DFT results

According to HSE06 hybrid DFT, RbGaSbH (P3m1) has a volume of the unit cell of 106.6 Å³ and a number of formula units Z of 1.
According to DFT (PBE), Si₂CGe (Pmn2₁) has a cell volume of 126.8 Å³ and a number of formula units Z of 2.
At the r2SCAN meta-GGA level, Cd15Be8AuO24 (P1) shows a unit cell volume (48 atoms) of 579.4 Å³.
According to DFT (PBEsol), LiAlPI (R3m) has a unit-cell volume (hexagonal axes) of 313.6 Å³, a number of formula units Z of 3 and a volume per atom of 26.13 Å³.
At the MACE-MPA-0 (machine-learned potential) level, In3Ga2P5 (I-4m2) shows a cell volume of 486.8 Å³ and a number of formula units Z of 2.
According to PET-OMat-S (machine-learned potential), InAl₇N₈ (Cm) has a volume of the unit cell of 359.8 Å³ and a number of formula units Z of 2.
According to BLYP, Pt₂Zn₂Ge (P-3m1) (remark: doubtful: it relaxed to a cell whose proportions differ from the given one's by over 8%) has a unit cell volume of 91.30 Å³ and a number of atoms in the cell of 5.
At the r2SCAN+rVV10 level, In2SiS3 (P-1) shows a conventional cell volume of 301.0 Å³, a number of formula units Z of 2 and a volume per atom of 25.08 Å³.
At the DFT-LDA level, Be₂ZnHgS₄ (P-42m) shows a volume of the conventional unit cell (8 atoms) of 138.7 Å³ and a volume per atom of 17.34 Å³.
According to SevenNet-0 (machine-learned potential), Pb₂ZrNbO₆ (Fm-3m) has a unit cell volume (Z = 4) of 575.8 Å³.
According to r2SCAN meta-GGA, Fe4Pd7Ga (Pmmm) has a volume of the conventional unit cell of 169.3 Å³, a number of atoms in the cell of 12 and a volume per atom of 14.11 Å³.
At the r2SCAN+rVV10 level, Pb₃GeBr₈ (R-3m) shows a unit-cell volume (hexagonal axes, Z = 3) of 1207 Å³ and a volume per atom of 33.52 Å³.
According to r2SCAN+rVV10, BaMgGa3 (I-4m2) has a unit cell volume (10 atoms) of 233.3 Å³ and a volume per atom of 23.33 Å³.
According to r2SCAN meta-GGA, Hf₅GaSn₃ (P6₃/mcm) has a cell volume V of 371.7 Å³, a number of formula units Z of 2 and a volume per atom of 20.65 Å³.
According to HSE06 hybrid DFT, In₂Hf₂O₇ (C2/m) has a volume of the conventional unit cell (Z = 2) of 332.2 Å³.
At the MS-B86bl level, Ta₂NbWC₂ (P3m1) shows a conventional cell volume of 80.70 Å³ and a number of formula units Z of 1.
According to DFT (PBEsol), Mg₃SeTe₂ (Imm2) has a conventional cell volume of 369.4 Å³ and a number of atoms in the cell of 12.
At the DFT (PBE) level, GdRhBe (Pnma) shows a cell volume V (12 atoms) of 206.9 Å³ and a volume per atom of 17.24 Å³.
At the r2SCAN meta-GGA level, Ti2AuGa (Cmcm) shows a cell volume V of 521.3 Å³, a number of atoms in the cell of 32 and a volume per atom of 16.29 Å³.
According to r2SCAN meta-GGA, Cd₂SeTe (I-42d) has a cell volume of 511.1 Å³, a number of atoms in the cell of 16 and a volume per atom of 31.94 Å³.
At the DFT (PBEsol) level, RuPdNi2 (P4/mmm) shows a conventional cell volume (Z = 1) of 48.86 Å³ and a volume per atom of 12.21 Å³.
According to DFT (PBEsol), Al3S4 (Cmmm) has a unit cell volume of 242.7 Å³ and a number of atoms in the cell of 14.
According to HSE06 hybrid DFT, MoGe₂ (P6₂22) has a cell volume V of 133.4 Å³ and a number of atoms in the cell of 9.
At the MACE-MPA-0 (machine-learned potential) level, Sc₃ZnAl₂ (P4/mmm) shows a unit cell volume (Z = 1) of 115.3 Å³.
At the DFT (PBE) level, Pb₂SeTe (Pm) shows a unit-cell volume (12 atoms) of 394.3 Å³.
According to r2SCAN+rVV10, C₇H₇CuINO (P2₁2₁2₁) has a unit cell volume of 831.6 Å³, a number of atoms in the cell of 72 and a volume per atom of 11.55 Å³.
At the r2SCAN+U level, Rb₂NaVOF₅ (I4mm) shows a volume of the conventional unit cell of 298.2 Å³, a number of atoms in the cell of 20 and a volume per atom of 14.91 Å³.
At the r2SCAN+U level, YTiO₃ (Pnma) shows a cell volume V (20 atoms) of 285.8 Å³.
According to HSE06 hybrid DFT, Zn3PtSn8 (Pm-3m) has a conventional cell volume of 294.3 Å³ and a number of formula units Z of 1.
According to DFT-LDA, MgGeO₃ ilmenite has a unit-cell volume (hexagonal axes, 30 atoms) of 285.9 Å³.
According to MEAM (force field), CoNi3 (Imm2) has a cell volume of 87.97 Å³, a number of formula units Z of 2 and a volume per atom of 11.00 Å³.
At the r2SCAN+rVV10 level, Pb₃O₂ (Pbcm) shows a unit cell volume (Z = 16) of 1723 Å³ and a volume per atom of 21.54 Å³.